| formula | symmetry | case | theory | result |
|---|---|---|---|---|
| Sr2NiPt | R3m | - | r2SCAN+rVV10 | nickel 3d occupation number per atom 9.0; occupied Ni 3d band center relative to the Fermi level -1.60 eV; platinum 5d occupation number per atom 9.3; occupied Pt 5d band center relative to the Fermi level -3.51 eV |
| monoclinic Ba4P2ClBr | P2/m, monoclinic | - | r2SCAN+D4 | calculated bandgap 1.4 eV |
| LaNbO3(TeO3) | P-1 | - | DFT-r2SCAN | second-order elastic constant C44 38.4 GPa; second-order elastic constant C55 34.0 GPa; second-order elastic constant C66 38.5 GPa; second-order elastic constant C14 5.7 GPa; second-order elastic constant C15 2.7 GPa; second-order elastic constant C16 -7.5 GPa |
| GaCr2Te4 | Fd-3m | (100) surface | DFT-r2SCAN | surface formation energy 0.4 J/m^2 |
| tetragonal CdHg2ZnS4 | I-42m, tetragonal | (100) facet, 11.5 Å thick film | HISS+SOC | calculated bandgap 2.1 eV |
| monoclinic Sc6ZnP2S3 | C2/m, monoclinic | - | DFT-r2SCAN | second-order elastic constant C11 204 GPa; second-order elastic constant C12 34.3 GPa; second-order elastic constant C13 42.3 GPa; second-order elastic constant C22 178 GPa; second-order elastic constant C23 79.2 GPa; second-order elastic constant C33 162 GPa |
| tetragonal TlGaTe2 | I4/mcm, tetragonal | - | r2SCAN+rVV10 | rms displacement of Tl along c at 298 K 0.179 Å; root-mean-square displacement of thallium perpendicular to the c axis at 298 K 0.214 Å; rms displacement of Ga along c at 298 K 0.102 Å; root-mean-square displacement of gallium perpendicular to the c axis at 298 K 0.140 Å; rms displacement of Te along c at 298 K 0.116 Å; root-mean-square displacement of tellurium perpendicular to the c axis at 298 K 0.129 Å |
| cubic LiEu2(CN2)I3 | Fd-3m, cubic | - | DFT-r2SCAN | Pugh's ductility index (B/G) 2.23; longitudinal wave speed cL 3.30 km s⁻¹; transverse speed of sound 1.75 km s⁻¹; average speed of sound 1.96 km s⁻¹; Debye temperature 201 K; glass limit of κ_lat 0.45 W/(m K) |